| Compound | Symmetry | Method | Remark | Result |
|---|---|---|---|---|
| KYVO4 | P4/nmm | a learned potential, which relaxed it where DFT didn't | - | volume, as a learned potential alone relaxes it 13.23 Å³ per atom; formation energy, as a learned potential alone relaxes it -2.968 eV per atom; energy above rivals, as a learned potential alone relaxes it 56 meV per atom |
| Rb2LiMoCl6 | R3 | r2SCAN | the magnetic order is undecided | largest atomic moment 2.03 μB; magnetisation 0.04 T; lead of parallel spins over the best other order -98 meV per magnetic atom |